Calculated properties

We ran r2SCAN+rVV10 on Li2WO4·H2O (P2/c) and found that its volume of the conventional unit cell (Z = 2) is 198.2 Å³.
We ran GGA-PBEsol on V3Fe2Ge3B (No. 193) and found that its unit cell volume (Z = 2) is 213.1 Å³.
When dimolybdenum nitride (Mo2N) (No. 166) is calculated with GGA-PBE, the cell volume V (hexagonal axes) is 109.8 Å³ and the number of formula units Z is 3.
We ran r²SCAN on the W-Ru compound WRu3 (No. 25) and found that its unit cell volume (4 atoms) is 56.34 Å³.
We ran PET-OMat-S (machine-learned potential) on La2Pd2SiGe3 (No. 38) and found that its unit cell volume is 337.2 Å³ and its number of atoms in the cell is 16.
When Pd5CdP (palladium cadmium phosphide) (No. 123) is calculated with r2SCAN+rVV10+SOC, the cell volume is 106.9 Å³, the number of formula units Z is 1 and the volume per atom is 15.27 Å³.
When Cr3WTi2C6 (chromium tungsten titanium carbide) (No. 12) is calculated with BEEF-vdW, the unit cell volume (24 atoms) is 228.2 Å³.
When the Hf-Mo-Ag compound Hf2MoAg (No. 123) is calculated with r²SCAN, the volume of the unit cell is 75.74 Å³ and the number of atoms in the cell is 4.
We ran r²SCAN on the Sc-Ag-Sn compound Sc5Ag4Sn (No. 123) and found that its cell volume (10 atoms) is 205.4 Å³ and its volume per atom is 20.54 Å³.
We ran HSE on the Zr-Ga compound Zr2Ga (No. 194) and found that its unit cell volume is 119.7 Å³ and its number of formula units Z is 2.
We ran GGA-PBEsol on Li2F (lithium fluoride) (No. 164) and found that its volume of the unit cell (3 atoms) is 35.38 Å³.
We ran PET-OMAD-S (machine-learned potential) on hexagonal potassium bismuthide (No. 194) and found that its unit-cell volume is 352.4 Å³ and its number of atoms in the cell is 8.
When Ag2TaXeF11 (No. 15) is calculated with r²SCAN, the cell volume V is 981.6 Å³, the number of atoms in the cell is 60 and the volume per atom is 16.36 Å³.
When NaInSe2 (sodium indium selenide) (No. 166) is calculated with r2SCAN+rVV10, the unit cell volume (hexagonal axes) is 283.9 Å³ and the number of atoms in the cell is 12.
We ran HSE on InCrO3 (indium chromium oxide) (No. 148) and found that its cell volume V (hexagonal axes, Z = 6) is 333.5 Å³ and its volume per atom is 11.12 Å³.
We ran r2SCAN+U+rVV10 on CsMn2SbCl8 (No. 155) and found that its cell volume V (hexagonal axes, 36 atoms) is 1023 Å³ and its volume per atom is 28.41 Å³.
When HfCo6Ge6 (hafnium cobalt germanide) (No. 191) is calculated with GGA-PBEsol, the volume of the conventional unit cell is 166.0 Å³ and the number of atoms in the cell is 13.
We ran r²SCAN on the W-Ni compound WNi4 (No. 87) and found that its unit-cell volume (Z = 2) is 113.5 Å³.
We ran r²SCAN on K8AgAuBr6 (Immm) and found that its cell volume V (32 atoms) is 1179 Å³.
We ran r2SCAN+U+rVV10 on brownmillerite Sr2Co2O5 (No. 62) and found that its cell volume is 466.2 Å³ and its number of atoms in the cell is 36.
When In3PAs2 (No. 36) is calculated with r²SCAN, the unit cell volume (24 atoms) is 660.8 Å³.
When the Hf-Pd compound Hf9Pd11 (No. 87) is calculated with GGA-PBEsol, the unit cell volume (Z = 2) is 702.1 Å³.
We ran r²SCAN on Na2Cu4In3 (C2/m) and found that its unit cell volume is 320.8 Å³ and its number of formula units Z is 2.
We ran r²SCAN on LaVO2N (C2) and found that its cell volume is 704.4 Å³ and its number of formula units Z is 12.
We ran GGA-PBEsol on the Ca-Pb compound Ca3Pb (No. 221) and found that its cell volume is 124.6 Å³ and its number of atoms in the cell is 4.
We ran MACE-MPA-0 (machine-learned potential) on CeIrCoO6 (cerium iridium cobalt oxide) (No. 149) and found that its volume of the unit cell (9 atoms) is 111.1 Å³ and its volume per atom is 12.35 Å³.
When PdNb2Se6 (C2/m) is calculated with r2SCAN+rVV10, the cell volume V is 399.7 Å³, the number of formula units Z is 2 and the volume per atom is 22.21 Å³.
When LiInSi (F-43m) is calculated with r²SCAN, the volume of the conventional unit cell (Z = 4) is 242.0 Å³.
We ran r2SCAN+U on Cu32Hg15BeO64 (I-4) and found that its cell volume is 2444 Å³ and its number of formula units Z is 2.
We ran HSE on Li4Mn8Fe3AlO16 (No. 115) and found that its volume of the unit cell (Z = 1) is 384.3 Å³ and its volume per atom is 12.01 Å³.
We ran BLYP on CaSrZr2O6 (P4/mmm) and found that its unit cell volume is 147.3 Å³ and its number of formula units Z is 1.
We ran PET-OMat-S (machine-learned potential) on Ta2VMoP4 (tantalum vanadium molybdenum phosphide) (No. 6) and found that its unit cell volume is 121.5 Å³ and its number of formula units Z is 1.